DFT results

- MgMnSiO5 in P-1, #2: r2SCAN+U E_above_hull 62 meV per atom, mass per unit volume 3.94 g/cc
- SbCl3F2 in I-4: r2SCAN+rVV10 E_above_hull 0.0 meV per atom, cohesive energy (E_coh) 2.96 eV/atom, mass per unit volume 3.09 g/cc, energy of formation including the spin-orbit interaction -1.538 eV/atom
- CdIn2SiAs4 in I-42m, #121: r2SCAN+rVV10 E_above_hull 4 meV per atom, cohesive energy (E_coh) 3.23 eV/atom, mass per unit volume 5.38 g/cc
- RbGaZrCl6 in P-31c: r2SCAN+rVV10 E_above_hull 72 meV per atom, cohesive energy (E_coh) 3.88 eV/atom, mass per unit volume 2.65 g/cc
- C13H10CuN2O4 in P21: r2SCAN+rVV10 E_above_hull 238 meV per atom, cohesive energy (E_coh) 5.20 eV/atom, mass per unit volume 1.87 g/cc
- BiScO3 in Pnma, #62: DFT (r2SCAN) E_above_hull 36 meV per atom, cohesive energy (E_coh) 5.50 eV/atom, mass per unit volume 7.67 g/cc, energy of formation including the spin-orbit interaction -2.439 eV/atom
- Na2CeCdO4 in P2/m, #10: DFT (r2SCAN) E_above_hull 21 meV per atom, cohesive energy (E_coh) 4.62 eV/atom, mass per unit volume 5.45 g/cc
- TlLa2FeO6 in P21/c, #14: r2SCAN+U E_above_hull 50 meV per atom, mass per unit volume 7.66 g/cc, energy of formation including the spin-orbit interaction -2.544 eV/atom
- CsRbSe5 in Cm, #8: r2SCAN+rVV10 E_above_hull 13 meV per atom, cohesive energy (E_coh) 2.88 eV/atom, mass per unit volume 4.55 g/cc
- K2CaPaSe4 in P2/m, #10: r2SCAN+rVV10 E_above_hull 3 meV per atom, cohesive energy (E_coh) 4.54 eV/atom, mass per unit volume 4.65 g/cc, energy of formation including the spin-orbit interaction -1.826 eV/atom
- Mn(PO4)F in P-1: r2SCAN+U E_above_hull 31 meV per atom, mass per unit volume 3.59 g/cc
- NaPa2WO8 in Cmmm: DFT (r2SCAN) E_above_hull 161 meV per atom, cohesive energy (E_coh) 6.78 eV/atom, mass per unit volume 7.86 g/cc, energy of formation including the spin-orbit interaction -3.085 eV/atom
- Ba2GaTiS5 in Cmc21: r2SCAN+rVV10 E_above_hull 46 meV per atom, cohesive energy (E_coh) 4.90 eV/atom, mass per unit volume 4.20 g/cc
- Cs2Rb4Zn2O5 in C2/m, #12: DFT (r2SCAN) E_above_hull 0.0 meV per atom, cohesive energy (E_coh) 3.03 eV/atom, mass per unit volume 4.55 g/cc
- LiGa2SnBr5 in Cmc21, #36: r2SCAN+rVV10 E_above_hull 100 meV per atom, cohesive energy (E_coh) 2.92 eV/atom, mass per unit volume 4.32 g/cc, energy of formation including the spin-orbit interaction -0.856 eV/atom
- Cs2MoF7 in C2/c, #15: r2SCAN+U E_above_hull 0.0 meV per atom, mass per unit volume 4.42 g/cc
- AgBiTe2 in Pnma: r2SCAN+rVV10 E_above_hull 62 meV per atom, cohesive energy (E_coh) 2.82 eV/atom, mass per unit volume 7.37 g/cc, energy of formation including the spin-orbit interaction -0.082 eV/atom; vs experiment: AgBiTe2 (room-temperature phase, hexagonal): density = 8.3 g/cm³ (298 K, not thermodynamically stable, X-ray)
- Tl2SnGeI6 in P4mm, #99: r2SCAN+rVV10 E_above_hull 90 meV per atom, cohesive energy (E_coh) 2.55 eV/atom, mass per unit volume 5.15 g/cc, energy of formation including the spin-orbit interaction -0.409 eV/atom
- Cu2Mn2O7 in Fdd2, #43: r2SCAN+U E_above_hull 228 meV per atom, mass per unit volume 4.46 g/cc
- K3Co2H9 in P63/mmc: DFT (r2SCAN) E_above_hull 0.0 meV per atom, cohesive energy (E_coh) 2.61 eV/atom, mass per unit volume 2.22 g/cc
- C23H16O in P-1, #2: r2SCAN+rVV10 E_above_hull 176 meV per atom, cohesive energy (E_coh) 5.46 eV/atom, mass per unit volume 1.36 g/cc
- Rb3CeY2Te6 in C2/m, #12: r2SCAN+rVV10 E_above_hull 2 meV per atom, cohesive energy (E_coh) 4.20 eV/atom, mass per unit volume 4.91 g/cc, energy of formation including the spin-orbit interaction -1.651 eV/atom
- Rb5TaS4F2 in Amm2, #38: r2SCAN+rVV10 E_above_hull 67 meV per atom, cohesive energy (E_coh) 4.12 eV/atom, mass per unit volume 3.42 g/cc, energy of formation including the spin-orbit interaction -1.904 eV/atom
- lishizhenite (ZnFe2(SO4)4·14H2O): r2SCAN+U+rVV10 E_above_hull 1 meV per atom, mass per unit volume 2.32 g/cc; vs experiment: density = 2.206 g/cm³ (lishizhenite)